Computed values

compound  symmetry  method  result
Co7Ge3  C2/m  r2SCAN  44 component of the elastic stiffness tensor in Voigt notation 57.2 GPa; 55 component of the elastic stiffness tensor in Voigt notation 76.5 GPa; 66 component of the elastic stiffness tensor in Voigt notation 95.2 GPa; 15 component of the elastic stiffness tensor in Voigt notation 31.8 GPa; 25 component of the elastic stiffness tensor in Voigt notation -14.5 GPa; 35 component of the elastic stiffness tensor in Voigt notation -11.4 GPa
Co4Pt3  I4/mmm  r2SCAN  11 component of the elastic stiffness tensor in Voigt notation 432 GPa; 12 component of the elastic stiffness tensor in Voigt notation 115 GPa; 13 component of the elastic stiffness tensor in Voigt notation 205 GPa; 33 component of the elastic stiffness tensor in Voigt notation 236 GPa; 44 component of the elastic stiffness tensor in Voigt notation 124 GPa; 66 component of the elastic stiffness tensor in Voigt notation 70.5 GPa